Computed values

* niobium carbide (Nb2C) (P-3m1), (0001) facet, top layer Nb, then C: DFT-r2SCAN shift of the outer Nb atoms toward the vacuum, relative to the slab midplane -0.03 Å
* TiGeSi (11-1) surface (C2/c), top layer Ge, then Si: DFT-r2SCAN shift of the outer Ge atoms toward the vacuum, relative to the slab midplane -0.24 Å
* Ba3P4 (Fdd2), (100) surface, ending in P over P and Ba: r²SCAN+rVV10 shift of the outer P atoms toward the vacuum, relative to the slab midplane -2.27 Å
* indium fluoride (InF) (P4/nmm), (100) facet, top layer half a plane of InF, then InF: r²SCAN+rVV10 shift of the outer F atoms toward the vacuum, relative to the slab midplane -0.01 Å, shift of the outer In atoms toward the vacuum, relative to the slab midplane 0.10 Å